DFT results

Formula	Symmetry	Case	Functional	Remark	Result
BaBSe3	P21/c	-	r2SCAN+rVV10	-	elastic modulus c<sub>46</sub> 4.0 GPa
CdBe3Se4	R3m	-	r²SCAN	-	lattice contribution to the thermal conductivity along a at 300 K (Boltzmann transport, r2SCAN functional) 13.58 W/mK; κ<sub>L</sub> along b at 300 K (r2SCAN, phonon BTE) 13.58 W/mK; lattice thermal conductivity κ<sub>L</sub> in the c direction at 300 K from the phonon BTE with the r2SCAN functional 5.91 W/mK; mean free path above which phonons carry half of the heat at 300 K (Boltzmann transport, r²SCAN) 35.3 nm; isotropic average of the lattice thermal conductivity tensor at 300 K without isotopic disorder (phonon Boltzmann equation, r2SCAN meta-GGA) 12.11 W/mK; four-phonon contribution to the total scattering rate of heat-carrying phonons at 300 K (BTE, r2SCAN) 12.3 %
NaBiCdO<sub>4</sub>	Imma, orthorhombic	-	HSE	-	calculated smallest direct band-gap energy E<sub>g</sub>,dir 1.90 eV; calculated band gap including spin-orbit coupling 1.91 eV; calculated SOC-corrected minimum direct gap 1.93 eV
ScPdCu	Cmcm, orthorhombic	-	r²SCAN	-	principal component of the electric field gradient at the scandium site -1.62 ×10²¹ V/m²; Sc quadrupolar asymmetry parameter η<sub>Q</sub> 0.94; modulus of the scandium nuclear quadrupole coupling e²Qq/h 8.60 MHz; highest nuclear quadrupole resonance frequency of scandium 1.67 MHz; principal component of the electric field gradient at the palladium site -7.90 ×10²¹ V/m²; Pd quadrupolar asymmetry parameter η<sub>Q</sub> 0.45
CdGdCsO3	Cmcm, no. 63	-	r²SCAN	-	heat of formation -2.2 eV per atom
ScRhPtSn	I-4m2	-	PBEsol+DMFT	-	maximum long-time d-shell magnetic moment in the paramagnetic phase 0.074 μ_B; largest instantaneous d-shell moment m<sub>inst</sub> 1.160 μ_B; m*/m<sub>band</sub> 1.053
Rh8Zn5B4	Cmmm	(010) surface	r²SCAN	-	E<sub>surf</sub> 1.8 J m-2
CsNaMnS<sub>3</sub>	Cmcm, orthorhombic	-	r2SCAN+rVV10	-	principal component of the electric field gradient at the cesium site 10.3 ×10²¹ V/m²; Cs quadrupolar asymmetry parameter η<sub>Q</sub> 0.12; modulus of the cesium nuclear quadrupole coupling e²Qq/h 0.850 MHz; highest nuclear quadrupole resonance frequency of cesium 0.182 MHz; principal component of the electric field gradient at the sodium site -0.47 ×10²¹ V/m²; Na quadrupolar asymmetry parameter η<sub>Q</sub> 0.53
CaPd<sub>10</sub>P<sub>3</sub>	Fm-3m, cubic	-	r²SCAN	-	shortest Pd–P bond length 2.34 Å; shortest Ca–Pd bond length 2.85 Å
HoCoSi	Pnma	-	r²SCAN	-	elastic modulus c<sub>11</sub> 220 GPa; elastic modulus c<sub>12</sub> 47.0 GPa; elastic modulus c<sub>13</sub> 82.7 GPa; elastic modulus c<sub>22</sub> 211 GPa; elastic modulus c<sub>23</sub> 74.0 GPa; elastic modulus c<sub>33</sub> 110 GPa
K<sub>3</sub>As	P6<sub>3</sub>/mmc, hexagonal	-	G0W0 from r2SCAN (with r2SCAN's spin-orbit coupling added)	-	calculated G0W0+SOC direct band gap 0.98 eV; calculated energy of the minimum direct gap above E<sub>g</sub> in G₀W₀ with SO coupling 0.02 eV
RbIn4	I4/mmm	-	r²SCAN	-	density of states at the Fermi energy 0.28 per eV per atom
KTlIrF<sub>6</sub>	P-31c, trigonal	193Ir Mössbauer spectrum	r²SCAN	-	δ<sub>IS</sub> (Ir, rel. to Ir metal) -1.67 mm/s
Hf<sub>4</sub>C<sub>2</sub>AsTe(11-20) surface	P-6m2, hexagonal	slab thickness = 3.4 Å	HSE12s	-	workfunction 4.2 eV
Y<sub>2</sub>MnNi<sub>4</sub>Ge<sub>3</sub>	P-4m2, tetragonal	-	r²SCAN	-	germanium 4s occupation number per atom 1.4; centre of gravity of the occupied Ge 4s states with respect to the Fermi energy -9.29 eV; germanium 4p occupation number per atom 3.3; centre of gravity of the occupied Ge 4p states with respect to the Fermi energy -3.44 eV
K2NiF4-type Ca<sub>2</sub>SiO<sub>4</sub>	I4/mmm, tetragonal	-	HISS	-	calculated minimum vertical band gap 7.902 eV
Sr<sub>2</sub>Ag<sub>4</sub>SnBi<sub>3</sub>	P-4m2, tetragonal	-	r2SCAN+rVV10	-	ε<sub>2</sub>^inter(3 eV) 15; ε<sub>2</sub>^inter(5 eV) 5.7
Na<sub>2</sub>TlPS<sub>4</sub>(100) surface	I-42m, tetragonal	slab thickness = 3.5 Å	HSE	-	calculated minimum vertical band gap 2.769 eV
C<sub>15</sub>H<sub>10</sub>O<sub>2</sub>	P-1, triclinic	1 GPa	r2SCAN+D3(BJ)-ATM	-	calculated minimum vertical band gap 1.812 eV
K3PbIrO6	R-3c	-	r²SCAN	-	average QTAIM charge of K 0.86 e; average QTAIM charge of Pb 1.74 e; average QTAIM charge of Ir 2.06 e; average QTAIM charge of O -1.06 e
La<sub>3</sub>AgSnSe<sub>7</sub>	P6<sub>3</sub>, hexagonal	-	r2SCAN+rVV10 and r2SCAN	signs depend on the cell's orientation	piezoelectric coefficient e14 0.06 C/m2; piezoelectric coefficient e15 0.17 C/m2; piezoelectric coefficient e31 0.40 C/m2; piezoelectric coefficient e33 -0.81 C/m2
ScZrRuGa	P4mm	(110) surface, 4.6 Å film	GGA-PBEsol	-	E<sub>surf</sub> 1.7 J m-2
ScHf<sub>3</sub>Fe<sub>4</sub>	R-3m, rhombohedral	-	r²SCAN	-	Fermi-level DOS including spin-orbit effects 0.25 per eV per atom; binding energy per atom relative to free atoms (SOC included) 5.15 eV per atom
CeZn<sub>2</sub>	Imma, orthorhombic	-	r²SCAN	-	log-log slope of magnetic moment versus volume 0.64; inverse volume compressibility 49.0 GPa
Mg<sub>3</sub>CuAl<sub>3</sub>Si<sub>2</sub>	P-62m, hexagonal	-	r²SCAN	-	average volume per atom 17 Å3/atom
Fe<sub>2</sub>GaAl	I4/mmm, tetragonal	-	r²SCAN	-	volume-normalized absorption cross section of a small nanosphere in water (400–700 nm) 14 μm²/μm³; volume-normalized absorption cross section of a small nanosphere in water (700–1350 nm) 6.7 μm²/μm³
CaUO4	R-3m	at 600 K	r²SCAN	-	50% quantile of the κ<sub>L</sub>-weighted phonon frequency distribution 93 1/cm; 90% quantile of the κ<sub>L</sub>-weighted phonon frequency distribution 399 1/cm
TiV<sub>2</sub>B	Cmcm, orthorhombic	-	r²SCAN	-	density of states at the Fermi energy 0.84 per eV per atom
Ba2Ag5BiS6	C2/m	-	r2SCAN shifted to the HSE06 gap + spin-orbit coupling	-	calculated offset of the absorption onset above the band gap 0.26 eV; E<sub>onset</sub> (direct absorption, α = 10/μm) 2.45 eV; direct absorption coefficient at 589 nm 3.9 per μm; maximum theoretical PV efficiency for a 0.5-micrometer-thick absorber (direct absorption only) 22.7 %
PtGeSe<sub>4</sub>	C2/m, monoclinic	-	r2SCAN + spin-orbit coupling	The undoped crystal's own electrons and holes change the coefficient by 10 μV/K or more up to 10¹⁸ per cm³ at 600 K and up to 10¹⁹ at 900 K, and the second set's often at heavier doping and lower temperature too. Those values hang on the gap, and on giving electrons and holes the same relaxation time. r2SCAN usually makes a gap too narrow. HSE06 gives these bands a gap of 0.94 eV	intrinsic Seebeck coefficient at 600 K with DOS scattering 526 μV K⁻¹; intrinsic Seebeck coefficient at 900 K with DOS scattering 363 μV K⁻¹
Hf4Zn2In5	P2/m	-	DFT-LDA	-	density of states within about 0.4 eV of the Fermi energy 0.438 states/eV per atom
In<sub>7</sub>GaSn<sub>4</sub>	C2/m, monoclinic	-	r²SCAN	-	plasma frequency 6.10 eV; rms electron group velocity at E<sub>F</sub> 9.02 ×10⁵ m/s; product of resistivity and mean free path 12.8 ×10⁻¹⁶ Ω m²; minimum unscreened plasma frequency 5.43 eV; largest principal plasma frequency 6.76 eV; ρλ along the most favorable axis 10.9 ×10⁻¹⁶ Ω m²